Simulation summary

Ag1 Fr1 O2 (No. 63) was studied in GGA-PBEsol, where its volume of the unit cell (Z = 4) equals 393.7 Å³ and its volume per atom equals 24.61 Å³.

Sc3Mo8N16 (P63/mmc) was studied in r²SCAN, where its volume of the unit cell equals 547.6 Å³ and its number of formula units Z equals 2.

Ag1 Ga1 Ge2 P4 (No. 82) was studied in r²SCAN, where its unit cell volume equals 330.4 Å³ and its number of formula units Z equals 2.

Within DFT-LDA, Pd2 Se6 Te1 (No. 148) is found to have a unit cell volume (hexagonal axes) of 544.3 Å³ and a number of formula units Z of 3.

Cl2 Cs1 In1 (No. 15) was studied in DFT-LDA, where its unit cell volume equals 512.8 Å³ and its number of atoms in the cell equals 16.

Within SevenNet-l3i5+D3(BJ) (machine-learned potential), Ca2 O3 Zn1 (No. 36) is found to have a conventional cell volume (24 atoms) of 354.4 Å³.

rhombohedral BaTiO₃ was studied in r2SCAN+rVV10, where its unit cell volume (hexagonal axes) equals 192.6 Å³ and its number of atoms in the cell equals 15.

Within PET-OMAD-S (machine-learned potential), B2 In1 N2 P1 (No. 44) is found to have a cell volume V (Z = 2) of 196.4 Å³.

Within HSE12s+SOC, Al1 Cd4 Hf5 (No. 123) is found to have a conventional cell volume of 207.4 Å³ and a number of atoms in the cell of 10.

Ga1 Ge2 Li1 O6 (No. 146) was studied in HSE, where its unit-cell volume (hexagonal axes, 30 atoms) equals 278.7 Å³ and its volume per atom equals 9.290 Å³.

Cd1 Ge1 Mn1 (No. 129) was studied in r²SCAN, where its volume of the conventional unit cell equals 110.1 Å³ and its number of formula units Z equals 2.

Within GGA-PBEsol, Br6 Ca1 Na2 Sn1 (No. 146) is found to have a unit-cell volume (hexagonal axes) of 936.9 Å³ and a number of formula units Z of 3.

Within PBE+D3(BJ), Re1 S2 Te2 W1 (No. 6) is found to have a cell volume V (6 atoms) of 126.0 Å³.

Within PBEsol+U, Ag1 Bi1 Cr1 Mo1 O8 (No. 82) is found to have a volume of the conventional unit cell of 309.8 Å³ and a number of atoms in the cell of 24.

Within GGA-PBE, Ce1 In3 (No. 221) is found to have a cell volume (Z = 1) of 104.9 Å³.

Cu2 Pt3 W1 (No. 123) was studied in GGA-PBEsol, where its cell volume V (6 atoms) equals 83.22 Å³ and its volume per atom equals 13.87 Å³.

Within r²SCAN, Ag1 Cl6 K1 Re1 (No. 131) is found to have a cell volume of 511.9 Å³ and a number of atoms in the cell of 18.

Ag3 Hg4 (No. 139) was studied in PET-OMat-S (machine-learned potential), where its unit-cell volume equals 301.0 Å³ and its number of atoms in the cell equals 14.

S3 Y2 (No. 115) was studied in r²SCAN, where its unit cell volume (Z = 1) equals 112.0 Å³.

Within PET-OMat-S (machine-learned potential), C4 Hf1 Si2 Zr1 (No. 156) is found to have a cell volume of 107.0 Å³ and a number of atoms in the cell of 8.

GeSi3C4 (Pmn21) was studied in GGA-PBE, where its volume of the unit cell equals 174.6 Å³ and its number of formula units Z equals 2.

huntite-type DyAl₃(BO₃)₄ was studied in GGA-PBE, where its unit cell volume (hexagonal axes, Z = 3) equals 555.0 Å³.

Within r2SCAN+D3(BJ), Pd5CuGa6 (Cmmm) is found to have a conventional cell volume of 338.9 Å³ and a number of formula units Z of 2.

Mo2 Nb3 Ta3 W4 (No. 139) was studied in MACE-MPA-0 (machine-learned potential), where its volume of the conventional unit cell equals 408.6 Å³, its number of atoms in the cell equals 24 and its volume per atom equals 17.02 Å³.

HfSCl (Pmmn) was studied in r²SCAN, where its volume of the unit cell equals 135.9 Å³ and its number of atoms in the cell equals 6.

Ca2 Cu4 S3 Se1 (No. 8) was studied in r²SCAN, where its volume of the unit cell equals 353.9 Å³ and its number of formula units Z equals 2.

Within r²SCAN, Na2NiPdF6 (R3) is found to have a volume of the conventional unit cell (hexagonal axes) of 377.4 Å³ and a number of atoms in the cell of 30.

Cu1 O8 Sc1 W2 (No. 13) was studied in r²SCAN, where its unit cell volume (24 atoms) equals 270.5 Å³.

Within PET-OMAD-S (machine-learned potential), N1 Zr2 (No. 136) is found to have a unit cell volume of 94.00 Å³, a number of atoms in the cell of 6 and a volume per atom of 15.67 Å³.

NaAlAsH (P63mc) was studied in r²SCAN, where its cell volume V (Z = 2) equals 148.7 Å³.

Within r2SCAN+rVV10, Cu3Au-type PdAu₃ is found to have a conventional cell volume (4 atoms) of 66.16 Å³ and a volume per atom of 16.54 Å³.

Li2In2Se3Te (C2) was studied in PET-OMAD-S+D3(BJ) (machine-learned potential), where its cell volume equals 415.7 Å³ and its number of formula units Z equals 2.